Task: estimate the r2SCAN+rVV10 result for C20H17N3O3 (P1).
Answer: energy above hull 275 meV/atom, cohesive energy 5.11 eV/atom and density 1.43 g/cm³

Q: What does r2SCAN give for Ba6Sc2W3O18 (R-3m)?
A: The energy above hull is 0.0 meV/atom, the cohesive energy is 6.43 eV/atom, the density is 7.14 g/cm³ and the formation energy with spin-orbit coupling is -3.140 eV/atom.